Simulation summary

PBE+D4 gives cesium-I a cell volume V (2 atoms) of 223.1 Å³.
vdW-DF3-opt2 predicts that LiNaNb₂O₆ (space group Pmm2) has a cell volume V (10 atoms) of 126.0 Å³ and a volume per atom of 12.60 Å³.
GFN1-xTB (tight binding) gives In₅GaN₆ (space group P31m) a cell volume V (Z = 1) of 198.2 Å³ and a volume per atom of 16.52 Å³.
r²SCAN gives CaCoPt₄AuSn (space group P4/mmm) a cell volume V of 132.5 Å³ and a number of formula units Z of 1.
HSE predicts that SrLaAuSTe2 (space group Cmcm) has a cell volume V (Z = 4) of 701.3 Å³.
r²SCAN predicts that Li₄Si₃O₈ (space group I4̄) has a cell volume V of 303.6 Å³, a number of atoms in the cell of 30 and a volume per atom of 10.12 Å³.
HSE gives TiSn₂O₄ (space group P4₂/mbc) a cell volume V of 431.2 Å³ and a number of formula units Z of 4.
GGA-PBEsol predicts that GaAl₆BN₈ (space group P4̄m2) has a cell volume V of 159.0 Å³ and a number of formula units Z of 1.
LDA predicts that C₃₆H₃₀N₄ (space group P1̄) (remark: doubtful: the cell isn't fully relaxed) has a cell volume V (70 atoms) of 620.1 Å³.
WC gives W (tungsten) a cell volume V (2 atoms) of 31.55 Å³.
r²SCAN gives Y5Au2 (space group C2/c) a cell volume V (28 atoms) of 793.0 Å³.
r2SCAN+rVV10 predicts that Cs₂AgAsBr₆ (space group P4mm) has a cell volume V (10 atoms) of 325.8 Å³.